1. BaCaSi [P4/nmm], at 300 K: r²SCAN third-order anharmonic force in classically sampled thermal configurations as a percent of the harmonic force 18, percentage share of four-phonon interactions in the scattering of heat-conducting phonons 17, off-diagonal contribution to lattice thermal conductivity in percent 3
2. Al3GaO6 [P-1]: r²SCAN cell volume per atom 9.6 Å³ per atom
3. V3RbSb5 [P6/mmm]: r2SCAN+rVV10 Fermi-level density of states g(EF) in the presence of SOC 0.36 per eV per atom
4. MgCuZn2Se4 [I-42m], (100) surface, 5.6 Å film: PBEsol work function Φ 3.95 eV
5. Ga8PtO8 [Fm-3m]: r2SCAN shifted to the HSE06 gap photon energy hν at the 10 per micron onset of direct absorption 3.69 eV, 589 nm absorption coefficient due to k-conserving transitions 0.00 per μm, ideal PCE at 0.5 μm absorber thickness (direct transitions only) 5.5 %
6. Re2PdBa4O12 [C2/m]: r²SCAN me* at 13° from c 2.0 mₑ, b-axis electron effective mass 2.5 mₑ, mn* at 13° to the bc-plane normal 4.0 mₑ
7. (NH4)2C6O8N6 [C2/m]: r2SCAN+rVV10 shifted to the HSE06 gap refractive index at 47° from [001] at a wavelength of 589 nm 1.58, RI at 589 nm (vibration direction 23° from a) 2.52, refractive index nb at 589 nm 4.21
8. Zr2Zn3Al [Pmm2]: r²SCAN stiffness matrix element C44 88.2 GPa, stiffness matrix element C55 97.3 GPa, stiffness matrix element C66 96.7 GPa
9. Ca4PdPt [C2/c]: r²SCAN enthalpy of formation -0.62 eV atom⁻¹
10. AuV3N [Pm-3m]: PBEsol+DMFT largest persistent d-electron local moment in the paramagnet 0.477 Bohr magnetons, maximum equal-time d-shell moment 1.933 Bohr magnetons, QP mass enhancement 1.575
11. CdZn7O8 [P3m1], neutral O interstitial, 48-atom cell, from the pure elements: r2SCAN+D4 defect formation enthalpy ΔHf 1.39 eV
12. Tl2PBi [I-42d]: SCAN+rVV10 calculated electronic band gap 0.00 eV